Calculated properties

Mg3TeO6 [R-3], Al on Mg's site by r2SCAN with HSE06 band edges (remark: further charges may be stable) -> unpaired-spin count for q = +1 0.00, unpaired-spin count for q = 0 1
rhombohedral C3S [R3m], nitrogen substitutional on oxygen (N<sub>O</sub>), Wyckoff position 9b at (0.12, 0.88, 0.46) by r2SCAN with HSE06 band edges (remark: The perfect crystal gains by a distortion that a defect or a carrier set off in another calculation, so it is probably unstable at 0 K, and these numbers are for the undistorted form) -> unpaired-spin count for q = +2 1, unpaired-spin count for q = +1 0.00, unpaired-spin count for q = 0 1, unpaired-spin count for q = -1 0.00
chalcopyrite CdSiAs2 [I-42d], Cd vacancy by r2SCAN with HSE06 band edges (remark: further charges may be stable) -> unpaired-spin count for q = -1 1, unpaired-spin count for q = -2 0.00
HfO2 [P42/nmc], Ni on Hf's site by r2SCAN with HSE06 band edges (remark: further charges may be stable) -> unpaired-spin count for q = +3 1, unpaired-spin count for q = +2 0.00, unpaired-spin count for q = -1 3, unpaired-spin count for q = -2 2, unpaired-spin count for q = -3 1
chalcopyrite MgSnP<sub>2</sub>, phosphorus on the tin site (P<sub>Sn</sub>) by r2SCAN with HSE06 band edges (remark: further charges may be stable) -> unpaired-spin count for q = +1 0.00, unpaired-spin count for q = 0 1
CaMg<sub>2</sub>As<sub>2</sub> [P-3m1], interstitial arsenic (As<sub>i</sub>) by r2SCAN with HSE06 band edges (remark: further charges may be stable) -> unpaired-spin count for q = +3 0.00, unpaired-spin count for q = +2 1, unpaired-spin count for q = -1 0.00
CdInPSe [R3m], indium-site vacancy (V<sub>In</sub>) by r2SCAN+rVV10 with HSE06 band edges -> unpaired-spin count for q = +3 0.00, unpaired-spin count for q = +1 0.00, unpaired-spin count for q = -1 0.00, unpaired-spin count for q = -2 1, unpaired-spin count for q = -3 0.00
ordered MgBr<sub>0.5</sub>Cl<sub>1.5</sub> [R-3m], selenium substitutional on bromine (Se<sub>Br</sub>) by r2SCAN+rVV10 with HSE06 band edges (remark: further charges may be stable) -> unpaired-spin count for q = +3 0.00, unpaired-spin count for q = +1 0.00, unpaired-spin count for q = 0 1, unpaired-spin count for q = -1 0.00
Cs<sub>3</sub>B<sub>6</sub>H<sub>12</sub>Se<sub>4</sub>Br [P6<sub>3</sub>mc], bromine-site vacancy (V<sub>Br</sub>) by r2SCAN with HSE06 band edges -> unpaired-spin count for q = +1 0.00, unpaired-spin count for q = 0 1
ordered BeGe<sub>0.5</sub>Si<sub>0.5</sub>P<sub>2</sub> [I-4], arsenic substitutional on silicon (As<sub>Si</sub>) by r2SCAN with HSE06 band edges -> unpaired-spin count for q = +1 0.00, unpaired-spin count for q = 0 1
AlN [P42/mnm], N vacancy by r2SCAN with HSE06 band edges -> unpaired-spin count for q = +3 0.00, unpaired-spin count for q = +2 1, unpaired-spin count for q = +1 0.00, unpaired-spin count for q = 0 1
10H-carborundum [P3m1], aluminum substitutional on silicon (Al<sub>Si</sub>), 1b position, fractional coordinates 1/3, 2/3, 0.1 by r2SCAN with HSE06 band edges (remark: further charges may be stable) -> unpaired-spin count for q = 0 1, unpaired-spin count for q = -1 0.00
R-diniobium pentoxide, interstitial oxygen (O<sub>i</sub>) by r2SCAN with HSE06 band edges (remark: further charges may be stable) -> unpaired-spin count for q = +3 1, unpaired-spin count for q = 0 0.00, unpaired-spin count for q = -2 0.00
AgPO<sub>3</sub> (silver(I) metaphosphate) [P2<sub>1</sub>/c], interstitial oxygen (O<sub>i</sub>) by r2SCAN with HSE06 band edges (remark: further charges may be stable) -> unpaired-spin count for q = 0 0.00, unpaired-spin count for q = -1 1, unpaired-spin count for q = -2 0.00
Sr<sub>9</sub>Cu<sub>2</sub>Zn<sub>4</sub>O<sub>14</sub> [C2/m], lithium substitutional on zinc (Li<sub>Zn</sub>), 4i site at (0.39, 0, 0.8) by r2SCAN with HSE06 band edges (remark: further charges may be stable) -> unpaired-spin count for q = 0 1, unpaired-spin count for q = -1 0.00
CuPt-ordered GaAs<sub>0.5</sub>P<sub>0.5</sub>, phosphorus on the gallium site (P<sub>Ga</sub>), site 3a: 0 0 0 by r2SCAN with HSE06 band edges -> unpaired-spin count for q = +2 0.00, unpaired-spin count for q = +1 1, unpaired-spin count for q = 0 0.00, unpaired-spin count for q = -1 1
AgBiF<sub>4</sub> [P4/mmm], interstitial silver (Ag<sub>i</sub>) by r2SCAN with HSE06 band edges (remark: further charges may be stable) -> unpaired-spin count for q = +1 0.00, unpaired-spin count for q = 0 1
Sr<sub>2</sub>ZnO<sub>3</sub> [Pnma], strontium on the zinc site (Sr<sub>Zn</sub>) by r2SCAN with HSE06 band edges -> unpaired-spin count for q = +1 1, unpaired-spin count for q = 0 0.00
BaHf<sub>2</sub>O<sub>5</sub> [C2/m], hafnium-site vacancy (V<sub>Hf</sub>), 4i site at (0.29, 0, 0.13) by r2SCAN with HSE06 band edges -> unpaired-spin count for q = -1 1, unpaired-spin count for q = -2 0.00, unpaired-spin count for q = -4 0.00
ordered BaSe<sub>0.25</sub>S<sub>0.75</sub> [Cmmm], barium-site vacancy (V<sub>Ba</sub>), 4j, frac. coords. 0 0.25 0.5 by r2SCAN+rVV10 with HSE06 band edges (remark: further charges may be stable) -> unpaired-spin count for q = +2 0.00, unpaired-spin count for q = -1 1, unpaired-spin count for q = -2 0.00
YBiO<sub>3</sub> [R3c], iron substitutional on yttrium (Fe<sub>Y</sub>) by r2SCAN with HSE06 band edges (remark: further charges may be stable) -> unpaired-spin count for q = +2 3, unpaired-spin count for q = 0 5, unpaired-spin count for q = -1 4, unpaired-spin count for q = -3 4
Cs<sub>2</sub>SO<sub>4</sub> (cesium sulphate) [Pnma], interstitial oxygen (O<sub>i</sub>) by r2SCAN with HSE06 band edges -> unpaired-spin count for q = +1 1, unpaired-spin count for q = 0 0.00, unpaired-spin count for q = -1 1, unpaired-spin count for q = -2 0.00
tetragonal barium yttrium tantalate, yttrium on the barium site (Y<sub>Ba</sub>) by r2SCAN with HSE06 band edges (remark: further charges may be stable) -> unpaired-spin count for q = +1 0.00, unpaired-spin count for q = 0 1
Zr<sub>2</sub>WO<sub>4</sub>(PO<sub>4</sub>)<sub>2</sub> (zirconium phosphate tungstate) [Pbcn], interstitial tungsten (W<sub>i</sub>) by r2SCAN with HSE06 band edges (remark: further charges may be stable) -> unpaired-spin count for q = +6 0.00, unpaired-spin count for q = +5 1, unpaired-spin count for q = +4 2, unpaired-spin count for q = +3 3, unpaired-spin count for q = +2 2, unpaired-spin count for q = +1 1
fresnoite (Ba<sub>2</sub>TiSi<sub>2</sub>O<sub>8</sub>), aluminum substitutional on silicon (Al<sub>Si</sub>) by r2SCAN with HSE06 band edges -> unpaired-spin count for q = +1 0.00, unpaired-spin count for q = 0 1, unpaired-spin count for q = -1 0.00
ordered W<sub>0.5</sub>Mo<sub>0.5</sub>TeSe [P-6m2], rhenium substitutional on tungsten (Re<sub>W</sub>) by r2SCAN+rVV10 with HSE06 band edges -> unpaired-spin count for q = +1 0.00, unpaired-spin count for q = 0 1
RbLaW<sub>2</sub>O<sub>8</sub> (rubidium lanthanum tungstate) [C2/m], interstitial oxygen (O<sub>i</sub>) by r2SCAN with HSE06 band edges -> unpaired-spin count for q = +2 0.00, unpaired-spin count for q = +1 1, unpaired-spin count for q = 0 0.00, unpaired-spin count for q = -2 0.00
Ca<sub>2</sub>(Se<sub>2</sub>O<sub>5</sub>)(SeO<sub>3</sub>) [P-1], lithium at an interstitial site (Li<sub>i</sub>) by r2SCAN with HSE06 band edges (remark: further charges may be stable) -> unpaired-spin count for q = +1 0.00, unpaired-spin count for q = 0 1
Cs<sub>3</sub>AsS<sub>4</sub> (cesium tetrathioarsenate) [Pnma], nitrogen substitutional on sulfur (N<sub>S</sub>), 4c (0.21, 0.25, 0.75) by r2SCAN+rVV10 with HSE06 band edges -> unpaired-spin count for q = +2 1, unpaired-spin count for q = +1 2, unpaired-spin count for q = 0 1, unpaired-spin count for q = -1 0.00
Y2Se3 [Fddd, no. 70], manganese replacing yttrium, on the 16g position, fractional coordinates 0.12, 0.12, 0.04 by r2SCAN+rVV10 with HSE06 band edges -> unpaired-spin count for q = +1 3, unpaired-spin count for q = 0 4, unpaired-spin count for q = -1 5
Sn<sub>2</sub>TeSe<sub>6</sub> [C2/m], antimony substitutional on tellurium (Sb<sub>Te</sub>) by r2SCAN+rVV10 with HSE06 band edges -> unpaired-spin count for q = +1 0.00, unpaired-spin count for q = 0 1, unpaired-spin count for q = -1 0.00
delafossite copper scandium oxide [R-3m], copper on the scandium site (Cu<sub>Sc</sub>) by r2SCAN with HSE06 band edges -> unpaired-spin count for q = 0 2, unpaired-spin count for q = -1 1, unpaired-spin count for q = -2 0.00